r²SCAN, harmonic, at constant volume gives Sc4SbTe3 (P63/mmc) a r2SCAN harmonic phonon heat capacity at 298 K of 190.4 J/(mol K).

PBEsol+DMFT gives tantalum vanadium tungsten nitride (Ta2VWN4) (P3m1) (ε_biax = -2.4% in the (0001) plane) a Sommerfeld coefficient γ of 4.368 mJ/(mol K²).

r²SCAN+rVV10 gives amorphous Ge0.24Sb0.28Te0.23Se0.25 (remark: a learned potential made the glass) a S_vib at T = 300 K of 5.42 k_B per atom and a zero-point energy per atom of 21.7 meV/atom.

r²SCAN gives Y6C2OS3 (C2/m) a hull distance of 20 meV/atom, an E_coh of 6.26 eV/atom, a total density of states (TDOS) at EF of 0.26 per eV per atom, an unrenormalised electronic heat capacity coefficient of 7.3 mJ/(mol K²) and a ρ_calc of 5.04 g/cm3.

r²SCAN gives Rh4Pt5Zn intermetallic (P4/mmm) a hull distance of 32 meV/atom, an E_coh of 5.29 eV/atom, a total density of states (TDOS) at EF of 1.25 per eV per atom, an unrenormalised electronic heat capacity coefficient of 29.5 mJ/(mol K²), a ρ_calc of 16.66 g/cm3 and an E_form (SOC) of -0.131 eV/atom.

r²SCAN+rVV10 gives YInTeSe (R3m) a Cv (T = 50 K) of 54.4 J/(mol K), a Cv (T = 100 K) of 82.0 J/(mol K), a Cv (T = 200 K) of 94.8 J/(mol K), a Cv (T = 298 K) of 97.6 J/(mol K), a Cv (T = 600 K) of 99.2 J/(mol K) and a Cv (T = 1000 K) of 99.6 J/(mol K).

r²SCAN+rVV10, harmonic, at constant volume predicts that SrRhSb (Pnma) has a r2SCAN harmonic phonon heat capacity at 298 K of 72.6 J/(mol K).

r²SCAN predicts that PdPt3Ag2 intermetallic (P-3m1) has a hull distance of 10 meV/atom, an E_coh of 4.54 eV/atom, a total density of states (TDOS) at EF of 0.66 per eV per atom, an unrenormalised electronic heat capacity coefficient of 9.36 mJ/(mol K²), a ρ_calc of 15.98 g/cm3 and an E_form (SOC) of -0.050 eV/atom.

r²SCAN gives ordered GaP0.5As0.25Sb0.25 (P-42m) a frequency of the lowest Γ-point optical mode (negative values denote imaginary frequencies) of 76.47 cm^-1, an average linear thermal expansion coefficient at 300 K of 5.768 10⁻⁶/K, an average Grüneisen parameter at 300 K of 0.769, a constant-pressure heat capacity (Cp) at 300 K of 45.64 J/(mol K) and a S_298.15 of 61.06 J/(mol K).

r²SCAN+rVV10 gives bismuth tin sulfide (BiSn4S5) (I4) a hull distance of 131 meV/atom, an E_coh of 3.54 eV/atom, a total density of states (TDOS) at EF of 0.25 per eV per atom, an unrenormalised electronic heat capacity coefficient of 5.9 mJ/(mol K²), a ρ_calc of 5.64 g/cm3 and an E_form (SOC) of -0.348 eV/atom.

r²SCAN predicts that Sc5AgZn4 intermetallic (P4/mmm) has a hull distance of 0.0 meV/atom, an E_coh of 3.27 eV/atom, a total density of states (TDOS) at EF of 0.74 per eV per atom, an unrenormalised electronic heat capacity coefficient of 17.4 mJ/(mol K²) and a ρ_calc of 5.26 g/cm3.

r²SCAN+U predicts that Ni3Sb(PO4)4 (Pm) has a hull distance of 101 meV/atom, a total density of states (TDOS) at EF of 0.07 per eV per atom, an unrenormalised electronic heat capacity coefficient of 4.3 mJ/(mol K²), a ρ_calc of 4.23 g/cm3 and an E_form (SOC) of -1.936 eV/atom.